NpLi7O6 [R3, no. 146] was studied in DFT-r2SCAN, where its electron density of states mass equals 23 m_e, its effective density of conduction states at 300 K equals 2.8e+21 per cm³, its distance to the next conduction band of its spin equals 0.00 eV, its distance to the conduction bottom of the other spin equals 0.53 eV, its hole mass equals 19 m_e and its hole density of states mass equals 18 m_e.
Within DFT-r2SCAN, BiRuSc4 [C2/c, no. 15] is found to have a calculated band gap of 0.0 eV.
Within HSE06+SOC, BaSrMgAsP [Cmc21] is found to have a undoped Seebeck coefficient (a, 900 K) of -483 μV/K and a undoped Seebeck coefficient (b, 900 K) of -298 μV/K.
Within DFT-HSE06, DyLi3Sb2 [P-3m1, no. 164] is found to have a undoped Seebeck coefficient with scattering by density of states (300 K) of 189 μV/K, a undoped Seebeck coefficient with scattering by density of states (600 K) of 131 μV/K and a undoped Seebeck coefficient with scattering by density of states (900 K) of 110 μV/K.